Computed values

r²SCAN run on Be3Ga8GeSi2B2As16 (space group P-4) finished: volume of the conventional unit cell = 643.2 Å³, number of formula units Z = 1, volume per atom = 20.10 Å³
r²SCAN+rVV10 run on Mo3Se4S2 (space group P3m1, No. 156) finished: volume of the conventional unit cell (Z = 1) = 183.2 Å³
GGA-PBEsol run on Mn3Pt2PdNi6 (space group Pmm2) finished: volume of the conventional unit cell = 144.9 Å³, number of atoms in the cell = 12
rev-vdW-DF2 run on AgSn2SbBr8 (space group P4mm, No. 99) finished: volume of the conventional unit cell = 488.0 Å³, number of formula units Z = 1
GGA-PBEsol run on CsRb4F5 (space group C2/m, No. 12) finished: volume of the conventional unit cell = 458.4 Å³, number of formula units Z = 2
SCAN+rVV10 run on Zr3VO (space group Pm-3m, No. 221) finished: volume of the conventional unit cell = 86.18 Å³, number of atoms in the cell = 5
r²SCAN run on KCuS (space group Cmcm) finished: volume of the conventional unit cell (12 atoms) = 257.9 Å³
GGA-PBEsol run on Ga5AlP4Sb2 (space group P3m1, No. 156) finished: volume of the conventional unit cell = 273.4 Å³, number of formula units Z = 1
OFR2 run on Cu2Co2PtNi (space group P4/mmm, No. 123) finished: volume of the conventional unit cell = 70.02 Å³, number of atoms in the cell = 6
HSE run on tin dioxide (space group P6222, No. 180) finished: volume of the conventional unit cell = 205.2 Å³, number of formula units Z = 3, volume per atom = 22.80 Å³
HSE run on SrZrSO6 (space group P312, No. 149) finished: volume of the conventional unit cell = 117.2 Å³, number of formula units Z = 1, volume per atom = 13.02 Å³
r²SCAN run on SrYGe3 (space group Cmcm, No. 63) finished: volume of the conventional unit cell = 491.6 Å³, number of formula units Z = 4
SevenNet-l3i5 (machine-learned potential) run on SrTiPt (space group P4/nmm, No. 129) finished: volume of the conventional unit cell = 145.0 Å³, number of formula units Z = 2
GGA-PBEsol run on Sr4CdInSn2 (space group Pmm2, No. 25) finished: volume of the conventional unit cell = 273.6 Å³, number of formula units Z = 1
r²SCAN run on YRh3B2 (space group P6/mmm, No. 191) finished: volume of the conventional unit cell (6 atoms) = 78.48 Å³
GGA-PBEsol run on scandium tantalate (space group I-4m2, No. 119) finished: volume of the conventional unit cell = 156.6 Å³, number of atoms in the cell = 12
PBE+U run on Eu3La4Pd3 (space group P63mc) finished: volume of the conventional unit cell (Z = 2) = 648.8 Å³
r²SCAN+D4 run on Sb3AsTe6 (space group Cm, No. 8) finished: volume of the conventional unit cell (Z = 2) = 640.0 Å³, volume per atom = 32.00 Å³
Stillinger-Weber (force field) run on Zn5S3Te2 (space group C2, No. 5) finished: volume of the conventional unit cell = 467.0 Å³, number of formula units Z = 2
GGA-PBEsol run on HfZrTi2O8 (space group P-1) finished: volume of the conventional unit cell = 137.1 Å³, number of formula units Z = 1, volume per atom = 11.43 Å³
optB86b-vdW run on Y8C3N (space group R-3m, No. 166) finished: volume of the conventional unit cell (hexagonal axes) = 789.8 Å³, number of formula units Z = 3
CHGNet 0.3.0 (machine-learned potential) run on NbW2Mo4 (space group C2/m, No. 12) finished: volume of the conventional unit cell (14 atoms) = 228.3 Å³
GGA-PBEsol run on Al5P4As (space group I-4, No. 82) finished: volume of the conventional unit cell = 418.5 Å³, number of formula units Z = 2, volume per atom = 20.93 Å³
HISS run on VPtAl2 (space group P4/mmm, No. 123) finished: volume of the conventional unit cell = 55.74 Å³, number of atoms in the cell = 4, volume per atom = 13.93 Å³
GGA-PBEsol run on HgAs2 (space group Pna21) finished: volume of the conventional unit cell (12 atoms) = 323.8 Å³
r²SCAN run on LaPt4Hg (space group P63mc, No. 186) finished: volume of the conventional unit cell (12 atoms) = 228.7 Å³, volume per atom = 19.06 Å³
MS0 run on Ag2ZnSiTe4 (space group I-4) finished: volume of the conventional unit cell (Z = 2) = 468.1 Å³
r²SCAN+rVV10 run on ScHfRuCo (space group F-43m) finished: volume of the conventional unit cell (16 atoms) = 251.8 Å³
r²SCAN+rVV10 run on VMoSe2S2 (space group P-6m2, No. 187) finished: volume of the conventional unit cell (Z = 1) = 114.9 Å³
optPBE-vdW run on HfTi2Se6 (space group C2/m) finished: volume of the conventional unit cell = 434.5 Å³, number of atoms in the cell = 18, volume per atom = 24.14 Å³
r²SCAN run on CsRu(AsO4)2 (space group C2/m) finished: volume of the conventional unit cell = 397.0 Å³, number of atoms in the cell = 24
GGA-PBEsol run on In3Al2Sb5 (space group I-4m2) finished: volume of the conventional unit cell = 648.1 Å³, number of formula units Z = 2